Simulation summary

Compound; Symmetry; Case; Theory; Remark; Result; observed
Li3NbO4; Cmcm; -; r2SCAN meta-GGA; without LO-TO splitting; highest optical phonon frequency at Γ 834 1/cm; -
TlBiF8; P-1; -; r²SCAN+rVV10; or more; highest hole effective mass in any crystal direction 50 m_0; -
C2S2Cl4; P21/c; -; r²SCAN+D4; -; "crystallographic density Dx 2.16 g/cm^3; energy above the lowest-energy combination of other phases 219 meV per atom"; -
NbSb; Cmcm, No. 63; -; r²SCAN+rVV10; -; ΔHf -0.12 eV/atom; -
Ti3SnC; Pm-3m; -; r2SCAN meta-GGA; -; magnetic moment per atom 0.00 μB per atom; -
ordered TaTe0.5Se1.5; Pm, No. 6; -; r²SCAN+rVV10; -; ΔHf -0.80 eV/atom; -
NiAs-type CoSb; P6_3/mmc, No. 194; -; anisotropic Eliashberg theory in PBEsol; -; critical temperature within the anisotropic Migdal–Eliashberg formalism 0.0 K; CoSb (FeSe type, P4/nmm): superconducting temperature 14 K (monolayer film on SrTiO3 substrate, magnetic measurement)
NiSnSe; Pca2_1, No. 29; -; r2SCAN meta-GGA; -; ΔHf -0.35 eV/atom; -
Ta2CrCAs; Cmcm, No. 63; -; r2SCAN meta-GGA; -; "crystallographic density Dx 11.96 g/cm^3; energy above the lowest-energy combination of other phases 110 meV per atom; cohesive energy per atom 6.45 eV/atom; density of states at the Fermi level 0.46 per eV per atom"; -
LiBGeS4; I-4, No. 82; -; PET-OMat-S+D3(BJ) (machine-learned potential); without LO-TO splitting; highest optical phonon frequency at Γ 666 1/cm; -
NaTaF6; I4/m, No. 87; -; r²SCAN0; -; calculated energy gap 10.06 eV; -
H–Si(NH)–NH–Si–Cl dimers at +0.5% strain; -; -; VASP (PBE, half hole); -; "N 1s CLS -0.88 eV; 2p core-level shift (CLS) of the left silicon atom 0.80 eV"; -
rucklidgeite (PbBi2Te4); -; ultrathin sheet, 2 layers; DFT-LDA; -; cleavage energy 0.28 J/m2; -
ordered CdI1.5Cl0.5; R-3m, No. 166; ultrathin sheet, 3 layers; PBEsol+D3; -; VBM depth below vacuum 6.29 eV; -
ordered Rb0.6Na0.4H; Immm, No. 71; -; r2SCAN meta-GGA; -; "crystallographic density Dx 2.54 g/cm^3; energy above the lowest-energy combination of other phases 26 meV per atom; cohesive energy per atom 1.85 eV/atom"; -
LiB6; Fm-3m, No. 225; -; DFT (PBE); -; "modulus of rigidity 185 GPa; Young's modulus (Y) 415 GPa"; -
CuRhAl2; P4/mmm, No. 123; -; DFT (PBEsol); -; ΔHf -0.65 eV/atom; -
fluorite-type PtAl2; Fm-3m; at 4.5 GPa; r2SCAN meta-GGA; -; "near-Fermi-level density of states (DOS, window half-width ≈ 0.2 eV) 0.368 states/eV per atom; average vF 10.46 10⁵ m/s; directionally averaged bare plasma frequency 8.264 eV; orientation-averaged ρλ product 8.058 10⁻¹⁶ Ω m²"; -
Sc2NBr2; P-3m1, No. 164; -; r²SCAN+rVV10; -; ΔHf -1.97 eV/atom; -
In4Te4SeS; Pc, No. 7; -; r²SCAN+rVV10; -; atomic volume 33.4 Å³/atom; -
NbVMoO8; Cm, No. 8; +2% uniaxial strain along [001]; LDA+U; -; calculated energy gap 0.94 eV; -
CoTiAl3; P3m1, No. 156; -; revPBE; -; near-Fermi-level density of states (DOS, window half-width ≈ 0.2 eV) 0.643 states/eV per atom; -
LuAgTe2; P-3m1, No. 164; -; HSE06 hybrid DFT; -; calculated Eg (direct) 2.04 eV; -
NbNBr2; P2_1/m, No. 11; -; r²SCAN+D4; -; ΔHf -1.05 eV/atom; -
RbTh2Se6; Immm, No. 71; -; HSEsol; -; "crystallographic density Dx 6.52 g/cm^3; energy above the lowest-energy combination of other phases -28 meV per atom"; -
GeSiN2O; Cc; +1.5% biaxial strain in the (100) plane; DFT (PBE); -; conduction-band effective mass 0.42 m_0; -
Ba3SrTa2O9; P-3m1, No. 164; +2% biaxial strain in the (11-20) plane, other dimensions held; DFT (PBEsol); -; calculated minimum direct band gap 3.405 eV; -
ordered Ga0.5Al0.5N; P3m1, No. 156; at 7.5 GPa; WC; -; calculated energy gap 3.07 eV; -
Cs2RbHfF7; P4/mbm, No. 127; -; r2SCAN meta-GGA; -; atomic volume 20.9 Å³/atom; -
NaTlO; C2/m; -; r²SCAN+rVV10; -; atomic volume 18.4 Å³/atom; -
LiTlWO4; F-43m, No. 216; -; r2SCAN meta-GGA; -; "crystallographic density Dx 5.22 g/cm^3; energy above the lowest-energy combination of other phases 59 meV per atom; cohesive energy per atom 5.32 eV/atom"; -
ZnSiO3; R-3c, No. 167; -; MACE-MPA-0 (machine-learned potential); -; lowest optical phonon frequency at Γ (imaginary shown as negative) 128.7 1/cm; -